DFT results

Formula & Symmetry & Functional & Maximum site-projected spin moment [μB] \\
\hline
Ti2Cl3I3 & Amm2 & HSE06+D3(BJ) & 0.010 \\